Computed values

## La3LuZr4O14 (space group R-3m)
r²SCAN results
energy above hull: 31 meV/atom
cohesive energy: 7.35 eV/atom
density: 6.37 g/cm³

## KPuCO5 (space group P6_3/mmc)
PBEsol+SOC results
magnetic moment: 0.35 μB per atom

## WMoRu2 (space group Pmmm)
HSE results
volume: 14.4 Å³ per atom

## CoPt3O8 (space group R-3m)
r2SCAN+rVV10 results
bulk modulus: 91 GPa